First-principles data

VNbCaO$_6$ (space group Cm) was studied in LDA (remark: doubtful: it includes the strain energy of another functional's geometry), where its energy of mixing ΔE$_{mix}$ (reference states: CaV$_2$O$_6$ and CaNb$_2$O$_6$, both in space group C2/m) equals 5.941 meV per atom.